DFT results

rhombohedral ordered CdSe0.5Te0.5 (space group R3m, #160) by PET-OMAD-S (machine-learned potential) -> unit cell volume (hexagonal axes) 373.4 Å³, number of atoms in the cell 12, volume per atom 31.12 Å³
ZrV3O8 (space group Cm) by r²SCAN -> unit cell volume (Z = 2) 293.2 Å³
wurtzite mercury selenide by PET-OMAD-S (machine-learned potential) -> unit cell volume (Z = 2) 115.3 Å³, volume per atom 28.82 Å³
hexagonal MoSSe (space group P6_3mc, #186) by LDA -> unit cell volume (Z = 2) 109.3 Å³, volume per atom 18.21 Å³
ZnRhF6 (space group R-3) by GGA-PBEsol -> unit cell volume (hexagonal axes, Z = 3) 293.1 Å³
bcc tantalum by PET-OMat-S (machine-learned potential) -> unit cell volume (2 atoms) 36.50 Å³, volume per atom 18.25 Å³
Ir2Ni3 (space group R-3m) by GGA-PBEsol -> unit cell volume (hexagonal axes) 181.7 Å³, number of atoms in the cell 15
tetragonal strontium lead titanium oxide Sr2PbTiO6 (space group I4/m, #87) by GGA-PBEsol -> unit cell volume (Z = 2) 262.5 Å³
cubic aluminum gallium antimonide Al3GaSb4 (space group P-43m, #215) by GGA-PBEsol -> unit cell volume 232.5 Å³, number of formula units Z 1
rhombohedral B2O7SrTi2 (space group R32, #155) by PET-OMat-S (machine-learned potential) -> unit cell volume (hexagonal axes, Z = 3) 581.9 Å³
trigonal As2F7HfPr3 (space group P-3, #147) by r²SCAN -> unit cell volume 1247 Å³, number of atoms in the cell 78
trigonal magnesium copper arsenide MgCuAs (space group P3m1, #156) by r²SCAN+D3(BJ)-ATM -> unit cell volume 104.1 Å³, number of atoms in the cell 6
monoclinic Cu3GeO4 (space group C2/m, #12) by r²SCAN -> unit cell volume (Z = 2) 179.4 Å³, volume per atom 11.21 Å³
orthorhombic GeMg2Se4 (space group Pnma, #62) by GGA-PBEsol -> unit cell volume 662.2 Å³, number of formula units Z 4
orthorhombic hafnium manganese phosphide HfMnP (space group Pnma, #62) by r²SCAN -> unit cell volume 171.7 Å³, number of formula units Z 4
tetragonal magnesium lead tin oxide MgPbSn2O6 (space group P4/mmm, #123) by GGA-PBEsol -> unit cell volume 130.9 Å³, number of atoms in the cell 10, volume per atom 13.09 Å³
rhombohedral potassium rhodium fluoride KRhF6 (space group R-3, #148) by SevenNet-l3i5 (machine-learned potential) -> unit cell volume (hexagonal axes, Z = 3) 371.4 Å³
BaSnTi2O6 (space group P4/mmm) by GGA-PBEsol -> unit cell volume 122.7 Å³, number of formula units Z 1, volume per atom 12.27 Å³
orthorhombic AsO4Rh (space group Cmmm, #65) by LDA -> unit cell volume 117.1 Å³, number of formula units Z 2, volume per atom 9.762 Å³
trigonal CN2V6 (space group P-31m, #162) by r²SCAN -> unit cell volume (Z = 1) 94.42 Å³, volume per atom 10.49 Å³
monoclinic tungsten cobalt nickel silicide WCoNi2Si8 (space group P2/m, #10) by GGA-PBE -> unit cell volume (Z = 1) 169.5 Å³, volume per atom 14.12 Å³
cubic Zr-Tc-Ag compound Zr2TcAg (space group Fm-3m, #225) by GGA-PBE -> unit cell volume (Z = 4) 303.7 Å³
Ga3Sb2PAs4 (space group R3m) by GGA-PBE -> unit cell volume (hexagonal axes, Z = 3) 832.3 Å³
orthorhombic F2H4HfK2 (space group Amm2, #38) by SevenNet-l3i5 (machine-learned potential) -> unit cell volume 248.1 Å³, number of atoms in the cell 18
orthorhombic Br3ClK2Pd (space group Amm2, #38) by SevenNet-0 (machine-learned potential) -> unit cell volume 484.9 Å³, number of formula units Z 2
BaYGe2 (space group P21/c) by r²SCAN -> unit cell volume 451.5 Å³, number of formula units Z 4
KLaNbRuO6 (space group F-43m) by SevenNet-l3i5 (machine-learned potential) -> unit cell volume 519.7 Å³, number of atoms in the cell 40
cubic copper(I) oxide (space group Pn-3m, #224) by GGA-PBEsol -> unit cell volume 75.18 Å³, number of atoms in the cell 6
hexagonal zirconium niobium nitride ZrNb2N3 (space group P-6m2, #187) by BLYP -> unit cell volume (12 atoms) 138.9 Å³, volume per atom 11.57 Å³
hexagonal magnesium platinum silicide Mg2PtSi (space group P6_3/mmc, #194) by SevenNet-0 (machine-learned potential) -> unit cell volume (8 atoms) 138.3 Å³
tetragonal lead niobium titanium oxide Pb2NbTiO6 (space group P4/mmm, #123) by GGA-PBEsol -> unit cell volume 126.6 Å³, number of formula units Z 1
tetragonal tantalum disilicide (space group I4/mmm, #139) by GGA-PBE -> unit cell volume 88.81 Å³, number of formula units Z 2